First-principles data

Compound; Symmetry; Theory; Result
Mg3ZnO4 (magnesium zinc oxide); Pmm2, No. 25; WC; "volume of the conventional unit cell 90.43 Å³; number of atoms in the cell 8; volume per atom 11.30 Å³"
trigonal Ti2C; R-3m, No. 166; PBE; "volume of the conventional unit cell (hexagonal axes) 119.7 Å³; number of atoms in the cell 9"
Rb2WO2F4; C2/m, No. 12; r2SCAN+D3(BJ); "volume of the conventional unit cell 294.1 Å³; number of atoms in the cell 18"
SrZn2P2 (strontium zinc phosphide); P-3m1, No. 164; r2SCAN; "volume of the conventional unit cell (5 atoms) 102.3 Å³; volume per atom 20.47 Å³"